{"compound": "trigonal LaCoPoO₆", "space_group": "P312, No. 149", "method": "hybrid DFT (HSE06)", "calculated band gap [eV]": 2.38}
{"compound": "tetragonal scandium tantalum iridium boride Sc₂TaIr₅B₂", "space_group": "P4/mbm, No. 127", "method": "DFT (r2SCAN)", "permittivity at 633 nm (ε1)": 18, "permittivity at 633 nm (ε2)": 24}
{"compound": "orthorhombic Y₂MnGe₄O₁₂", "space_group": "Cmme, No. 67", "method": "r²SCAN+U and HSE06", "strongest infrared line [cm-1]": 769, "strongest infrared line's intensity [km/mol]": 2363, "total infrared intensity [km/mol]": 13066, "highest polar longitudinal frequency [cm-1]": 881}
{"compound": "monoclinic sodium lithium rhenium oxide Na₄LiReO₆", "space_group": "C2/m, No. 12", "method": "r²SCAN shifted to the HSE06 gap", "refractive index at long wavelengths": 2.01, "electronic permittivity": 4.04, "refractive index at 589 nm": 2.10, "birefringence at long wavelengths": 0.075, "birefringence at 589 nm": 0.086, "Abbe number": 14}
{"compound": "tetragonal zirconium nickel germanide ZrNi₄Ge₂", "space_group": "P4₂/mnm, No. 136", "method": "DFT (r2SCAN)", "density [g/cm³]": 8.49, "energy above competing phases [meV/atom]": 31, "cohesive energy [eV/atom]": 5.05, "states at Fermi level [per eV per atom]": 0.74}
{"compound": "orthorhombic potassium copper oxide KCuO₂", "space_group": "Cmcm, No. 63", "method": "DFT (r2SCAN)", "strongest infrared line [cm-1]": 621, "strongest infrared line's intensity [km/mol]": 1141, "total infrared intensity [km/mol]": 1479, "highest polar longitudinal frequency [cm-1]": 727}
{"compound": "orthorhombic palladium boride Pd₂B", "space_group": "Pnnm, No. 58", "system": "-2.4% biaxial strain in the (100) plane", "method": "hybrid DFT (HSE06)", "density of states within about 0.2 eV of the Fermi level [states/eV per atom]": 0.204, "energy relative to the unstrained cell [meV/atom]": 8.227, "mean in-plane stress, positive in tension [GPa]": -4.764}
{"compound": "Ta2Ir2InSb", "space_group": "I-42d", "method": "DFT (r2SCAN)", "remark": "signs depend on the cell's orientation", "piezoelectric strain coefficient (d14) [pC/N]": 9.2, "piezoelectric strain coefficient (d36) [pC/N]": 9.5}
{"compound": "InP (100) (F4̄3m)/InPS₄ (100) (I4̄) junction", "method": "r²SCAN+rVV10 with HSE06 band edges", "valence offset (film less substrate) [eV]": 1.15, "conduction offset (film less substrate) [eV]": -0.937}
{"compound": "triclinic Pb₄S₃O₅", "space_group": "P1, No. 1", "method": "DFT (LDA)", "remark": "doubtful: the cell and its end members may not have kept one structure", "energy of mixing from PbO2 and PbS2 in the Pbcn structure [meV/atom]": 236.6}
{"compound": "ZrGa2", "space_group": "Cmmm", "method": "DFT (r2SCAN)", "interband ε2 (0.5 eV)": 43, "interband ε2 (0.75 eV)": 35, "interband ε2 (1 eV)": 30, "interband ε2 (1.25 eV)": 27, "interband ε2 (1.5 eV)": 27, "interband ε2 (2 eV)": 24}
{"compound": "CdSnP₂ chalcopyrite", "method": "rSCAN", "electron effective mass [electron masses]": 0.07, "lab value": "electron mass 0.035 m_e (density-of-states)"}
{"compound": "Td-WTe₂", "method": "RPBE", "remark": "it relaxed far from the starting structure", "volume [Å³ per atom]": 36.1}
{"compound": "tetragonal magnesium arsenide MgAs₂", "space_group": "I4₁22, No. 98", "system": "missing As atom", "method": "r²SCAN with HSE06 band edges", "transition level above valence band (+1/-1) [eV]": 1.04, "transition level below conduction band (+1/-1) [eV]": 0.45}
{"compound": "tetragonal barium manganese arsenide BaMnAs", "space_group": "P4/nmm, No. 129", "method": "SevenNet-0 (machine-learned potential)", "remark": "doubtful: it relaxed to a cell whose proportions differ from the given one's by over 8%", "lowest optical phonon at the zone centre (negative if imaginary) [cm⁻¹]": 38.94}
{"compound": "La₂SiO₅ (101̄) (P2₁/c)/ZnTiO₃ (101̄4) (R3̄) junction", "method": "r²SCAN+rVV10 with HSE06 band edges", "valence offset (film less substrate) [eV]": 0.02, "conduction offset (film less substrate) [eV]": 1.50}
{"compound": "triclinic SrZnNi(PO₄)₂", "space_group": "P1̄, No. 2", "system": "(010) slab, Zn-terminated, with O, O, O, P and O beneath", "method": "r²SCAN+U", "surface energy [J/m²]": 0.83}
{"compound": "orthorhombic palladium platinum copper antimonide Pd₂Pt₇CuSb₂", "space_group": "Cmmm, No. 65", "method": "DFT (r2SCAN)", "mean interband ε2 from 800 to 2500 nm": 65}
{"compound": "monoclinic InGaAlPTe₃", "space_group": "Cm, No. 8", "method": "DFT (LDA)", "energy of mixing from Ga2AlPTe3 and In2AlPTe3 in the Cm structure [meV/atom]": 0.284}
{"compound": "triclinic Cd₂P₂O₇", "space_group": "P1̄, No. 2", "method": "DFT (r2SCAN)", "shear modulus [GPa]": 34.9, "Young's modulus [GPa]": 90.0, "Poisson ratio": 0.29, "density [g/cm³]": 4.93, "hydrostatic bulk modulus [GPa]": 60.0, "universal anisotropy index": 1.7, "lab value": "density 4.965 g/cm³ (288 K)"}
{"compound": "C14H11N3O4", "space_group": "P21", "method": "r²SCAN+rVV10", "energy above hull [meV/atom]": 298, "cohesive energy [eV/atom]": 5.16, "density [g/cm³]": 1.57}
{"compound": "tetragonal Mg-Ti-Al compound Mg₂TiAl", "space_group": "P4/mmm, No. 123", "method": "MACE-MPA-0 (machine-learned potential)", "shear modulus (Hill average) [GPa]": 45.97, "Young's modulus (Hill average) [GPa]": 111.7, "elastic constant C11 [GPa]": 93.87, "elastic constant C12 [GPa]": 57.59, "elastic constant C13 [GPa]": 42.92, "elastic constant C33 [GPa]": 112.3}
{"compound": "monoclinic Ba-Sr-Ir compound Ba₆SrIr", "space_group": "C2/c, No. 15", "method": "DFT (r2SCAN)", "log moment slope with log volume": -0.72, "hydrostatic bulk modulus [GPa]": 9.3}
{"compound": "orthorhombic barium strontium tantalum oxide BaSrTa₂O₇", "space_group": "Immm, No. 71", "system": "at 600 K", "method": "DFT (r2SCAN)", "cubic forces at classical thermal displacements percent of harmonic": 20, "four phonon percent of heat carrying phonons scattering": 13, "tunnelling percent of conductivity": 30}
{"compound": "tetragonal Rh-Al compound RhAl₈", "space_group": "I4/mmm, No. 139", "system": "(001) slab, 7.9 Å film", "method": "HSEsol", "calculated band gap [eV]": 0.00}
{"compound": "monoclinic Cu₂HgSnTe₂Se₂", "space_group": "C2, No. 5", "system": "Al replacing Sn, in the growth that favours it most", "method": "r²SCAN+rVV10 with HSE06 band edges", "formation energy with Fermi level at valence band top (charge 0) [eV]": 0.71, "formation energy with Fermi level at valence band top (charge -1) [eV]": 0.75}
{"compound": "trigonal InGa₃N₃Sb", "space_group": "P3m1, No. 156", "method": "DFT-PBEsol", "calculated band gap [eV]": 0.00}
{"compound": "cubic rubidium lithium plutonium fluoride Rb₂LiPuF₆", "space_group": "Fm3̄m, No. 225", "method": "DFT (r2SCAN)", "site moments (Pu) [μB]": 4.34}
{"compound": "2H-NbS2", "space_group": "P63/mmc", "method": "r²SCAN+rVV10", "energy above hull [meV/atom]": 0.0, "density [g/cm³]": 4.45, "lab value": "density 4.41 g/cm³ (hexagonal)"}
{"compound": "antiperovskite Li₃OBr", "space_group": "Pm3̄m, No. 221", "method": "DFT (r2SCAN)", "density [g/cm³]": 3.14, "energy above competing phases [meV/atom]": 40, "cohesive energy [eV/atom]": 3.63}
{"compound": "triclinic PtHfTeSe₆", "space_group": "P1, No. 1", "method": "DFT (r2SCAN)", "density [g/cm³]": 6.26, "energy above competing phases [meV/atom]": 18, "cohesive energy [eV/atom]": 3.93}
{"compound": "CaZn₂As₂ (101̄1) (P3̄m1) grown on MnF₂ (100) (P4₂/mnm)", "method": "r²SCAN+rVV10", "work of separation [J/m²]": 0.52, "shortest distance across [Å]": 2.12, "interface dipole [eV]": -0.80}